compound & symmetry & functional & result \\
\hline
monoclinic I6 La1 Pu2 & C2/m, no. 12 & r²SCAN+rVV10 & principal EFG component Vzz at the La site -4.03 ×10²¹ V/m²; quadrupole asymmetry parameter for lanthanum 0.31; La quadrupolar coupling magnitude 20.1 MHz; maximum lanthanum nuclear quadrupole resonance (NQR) frequency 4.25 MHz \\
HoCrTeO6 & P-31c & r²SCAN+U & Curie–Weiss temperature excluding 4f moments -32 K \\